* CaAg$_{2}$NpS$_{4}$ in I$\bar{4}$m2: r2SCAN meta-GGA cell volume V 351.7 Å³, number of atoms in the cell 16
* YCu$_{2}$ in P6/mmm: r2SCAN meta-GGA cell volume (Z = 1) 54.57 Å³